{"formula": "Cs4HBr2F", "sg": "P2/m", "xc": "r²SCAN+rVV10", "zz component of the H electric-field-gradient tensor in its principal axis system [×10²¹ V/m²]": -0.031, "hydrogen electric field gradient (EFG) asymmetry parameter": 0.21, "H NQCC (absolute value) [MHz]": 0.0022, "highest NQR transition frequency for H [MHz]": 0.0017, "zz component of the F electric-field-gradient tensor in its principal axis system [×10²¹ V/m²]": 0.189, "fluorine electric field gradient (EFG) asymmetry parameter": 0.81}
{"formula": "orthorhombic Li₄SnO₄", "sg": "No. 63", "xc": "DFT-PBEsol", "effective mass of electrons [m0]": 0.51}
{"formula": "triclinic Ba₂YAlSe₅", "sg": "No. 2", "case": "antisite Al on the Y sublattice (AlY)", "xc": "r²SCAN+rVV10 with HSE06 band edges", "E_ZPL (electron capture, initial charge +1) [eV]": 2.22, "d_FC (electron capture, initial charge state +1) [eV]": 0.81, "average phonon energy for electron capture in charge state +1 [meV]": 22, "lower limit on the Huang–Rhys factor for electron capture by a center of charge +1": 36.6, "classical CC-diagram barrier to nonradiative electron trapping by a defect of charge +1 [eV]": 0.62, "PL peak position for radiative electron capture by the +1 charge state [eV]": 1.41}
{"formula": "orthorhombic Sc₂Ir₃Ga₉", "sg": "No. 63", "xc": "DFT (r2SCAN)", "mean Bader atomic volume of scandium [Å3]": 11.7, "mean Bader atomic volume of iridium [Å3]": 22.4, "mean Bader atomic volume of gallium [Å3]": 14.6}
{"formula": "monoclinic Fe₂TiO₄", "sg": "No. 15", "xc": "r²SCAN+U", "vibrational free energy at 50 K [meV/atom]": 63, "vibrational free energy at 100 K [meV/atom]": 61, "vibrational free energy at 200 K [meV/atom]": 52, "vibrational free energy at 298 K [meV/atom]": 36, "vibrational free energy at 600 K [meV/atom]": -52, "vibrational free energy at 1000 K [meV/atom]": -224}
{"formula": "rhombohedral Y₃ScO₆", "sg": "No. 148", "case": "Zr on the Sc site (ZrSc), 3b site (0, 0, 0.5), under growth conditions most favorable to the defect", "xc": "r²SCAN with HSE06 band edges", "ΔH_f (E_F = E_VBM + E_g/2) [eV]": -1.40}
{"formula": "tetragonal MgZn₂F₆", "sg": "No. 136", "xc": "DFT (r2SCAN)", "energy above the convex hull [meV/atom]": 2, "cohesion energy [eV atom⁻¹]": 4.11, "ρ [g/cm^3]": 4.39}
{"formula": "trigonal Sr₂YS₃", "sg": "No. 164", "xc": "DFT (r2SCAN)", "CIE L*": 27, "a* (CIELAB colour)": 28, "b* value": -12, "chroma in the CIE L*a*b* colour space": 31}
{"formula": "tetragonal HfCoRh₂", "sg": "No. 123", "xc": "DFT (r2SCAN)", "DOS at E_F [per eV per atom]": 0.49}
{"formula": "GeSiS4", "sg": "I-4", "case": "S vacancy, in the growth that favours it most", "xc": "r²SCAN with HSE06 band edges", "formation energy at the VBM for charge state +2 [eV]": -0.66, "formation energy at the VBM for charge state +1 [eV]": 0.84, "formation energy at the VBM for charge state 0 [eV]": 1.40, "formation energy at the VBM for charge state -1 [eV]": 4.18, "formation energy at the VBM for charge state -2 [eV]": 7.34}
{"formula": "K4SnSb2F14", "sg": "P-1", "xc": "hybrid DFT (HSE06)", "electronic dielectric constant": 2.18, "refractive index": 1.48, "birefringence magnitude": 0.047, "R (below E_g)": 0.037, "electronic dipole polarizability [Å³ per formula unit]": 23.0}
{"formula": "tetragonal Pd₄Se", "sg": "No. 114", "case": "+2.4% uniaxial strain parallel to [001]", "xc": "DFT-PBEsol", "lowest Γ-point phonon frequency excluding acoustic modes (imaginary reported as negative) [cm^-1]": 69.06}
{"formula": "monoclinic K₂PuCl₄F₂", "sg": "No. 12", "xc": "r²SCAN+rVV10", "energy above the convex hull [meV/atom]": 40, "cohesion energy [eV atom⁻¹]": 4.09, "ρ [g/cm^3]": 3.81, "heat of formation with spin-orbit effects included [eV atom⁻¹]": -2.710}
{"formula": "triclinic C₁₃H₃BBr₆F₂N₂S", "sg": "No. 2", "xc": "r²SCAN+rVV10", "effective mass of electrons [m0]": 19.00}
{"formula": "monoclinic SrLa₅Bi₆", "sg": "No. 12", "xc": "r²SCAN+rVV10", "E_f [eV atom⁻¹]": -1.2}
{"formula": "rhombohedral Sc₄Ni₂Cu", "sg": "No. 166", "xc": "DFT (r2SCAN)", "electron occupation of the 3d subshell per scandium atom": 1.9, "mean energy of the filled scandium 3d states measured from the Fermi level [eV]": -1.79, "electron occupation of the 3d subshell per nickel atom": 8.9, "mean energy of the filled nickel 3d states measured from the Fermi level [eV]": -2.20, "electron occupation of the 3d subshell per copper atom": 9.7, "mean energy of the filled copper 3d states measured from the Fermi level [eV]": -3.51}
{"formula": "monoclinic Sr₃In₂Ge₄", "sg": "No. 12", "xc": "DFT (r2SCAN)", "volume-specific absorption cross-section σ_abs/V of a small sphere in H₂O (400–700 nm) [μm²/μm³]": 9.8, "volume-specific absorption cross-section σ_abs/V of a small sphere in H₂O (700–1350 nm) [μm²/μm³]": 2.8}
{"formula": "MgNiP2O7", "sg": "P-1", "xc": "r²SCAN+U", "second-order elastic constant C24 [GPa]": -31.8, "second-order elastic constant C25 [GPa]": 0.3, "second-order elastic constant C26 [GPa]": -8.1, "second-order elastic constant C34 [GPa]": -48.2, "second-order elastic constant C35 [GPa]": 3.5, "second-order elastic constant C36 [GPa]": -14.1}
{"formula": "rhombohedral AgTaCl₆", "sg": "No. 148", "xc": "hybrid DFT (HSE06)", "theoretical band gap E_g [eV]": 3.3}
{"formula": "orthorhombic Ba₂YScS₅", "sg": "No. 36", "case": "electron carriers", "xc": "HSE06 + spin-orbit coupling", "thermoelectric power (TEP) at room temperature with doping of 1e+18 per cubic centimetre [uV/K]": -420, "thermoelectric power (TEP) at room temperature with doping of 1e+19 per cubic centimetre [uV/K]": -228, "thermoelectric power (TEP) at room temperature with doping of 1e+20 per cubic centimetre [uV/K]": -78}
{"formula": "tetragonal VRu₂Be", "sg": "No. 123", "xc": "DFT (r2SCAN)", "volume-specific absorption cross-section σ_abs/V of a small sphere in H₂O (400–700 nm) [μm²/μm³]": 6.6, "volume-specific absorption cross-section σ_abs/V of a small sphere in H₂O (700–1350 nm) [μm²/μm³]": 3.5}
{"formula": "tetragonal ScNb₂Si₂", "sg": "No. 127", "case": "(1 0 0) surface plane", "xc": "DFT (r2SCAN)", "γ_surf [J m-2]": 2.4}
{"formula": "rhombohedral Rb₂YTe₃O₁₂", "sg": "No. 166", "xc": "DFT (r2SCAN)", "Y 4d projected DOS at the Fermi level (states/eV per Y atom)": 0.078, "Te 5s projected DOS at the Fermi level (states/eV per Te atom)": 0.001, "Te 5p projected DOS at the Fermi level (states/eV per Te atom)": 0.005, "O 2p projected DOS at the Fermi level (states/eV per O atom)": 0.48}
{"formula": "tetragonal La₂Cu₂O₅", "sg": "No. 84", "case": "calculated at 600 K", "xc": "DFT (r2SCAN)", "cutoff frequency for 50% of the phonon heat transport [cm^-1]": 55, "cutoff frequency for 90% of the phonon heat transport [cm^-1]": 230}
{"formula": "trigonal Ta₄Mo₂C₃", "sg": "No. 156", "xc": "HISS+SOC", "theoretical band gap E_g [eV]": 0.0}
{"formula": "RbAgCu2Cl4", "sg": "I222", "xc": "r²SCAN+rVV10", "m_e* (DOS) [m0]": 0.57, "effective density of states in the conduction band at room temperature [cm^-3]": 1.1e+19, "splitting between the lowest and second-lowest conduction bands [eV]": 1.31, "effective mass of a hole (m*_h) [m0]": 1.5, "DOS effective mass m*_DOS (holes) [m0]": 1.5, "effective DOS N_v (T = 300 K) [cm^-3]": 4.7e+19}
{"formula": "3R-MoS2", "sg": "R3m", "case": "O on S's site, site 3a at 0 0 0.25, in the growth that favours it most", "xc": "r²SCAN+rVV10 with HSE06 band edges", "formation energy at the VBM for charge state 0 [eV]": 0.47}
{"formula": "orthorhombic Rb₂S₃", "sg": "No. 36", "xc": "r²SCAN + spin-orbit coupling", "intrinsic Seebeck coefficient at 900 K with DOS scattering [uV/K]": -918}
{"formula": "tetragonal Cs₂MnF₅", "sg": "No. 123", "case": "+1% biaxial strain parallel to (001)", "xc": "B1WC", "remark": "not the ground state", "largest on-site spin moment [μB]": 3.728}
{"formula": "triclinic C₁₄H₁₄BrF₃O₂", "sg": "No. 2", "xc": "r²SCAN+rVV10", "m_e* (DOS) [m0]": 3.1, "effective density of states in the conduction band at room temperature [cm^-3]": 1.4e+20, "splitting between the lowest and second-lowest conduction bands [eV]": 0.14, "effective mass of a hole (m*_h) [m0]": 15, "DOS effective mass m*_DOS (holes) [m0]": 11, "effective DOS N_v (T = 300 K) [cm^-3]": 9.5e+20}
{"formula": "monoclinic Cs₂Tb₆N₂Te₇", "sg": "No. 12", "xc": "r²SCAN+rVV10", "remark": "without LO-TO splitting", "top zone-centre optical mode [cm^-1]": 575}
{"formula": "CoP2O7", "sg": "P-1", "xc": "r²SCAN+U", "electron occupation of the 3d subshell per cobalt atom": 6.7, "electron occupation of the 3p subshell per phosphorus atom": 1.0, "electron occupation of the 2p subshell per oxygen atom": 5.0}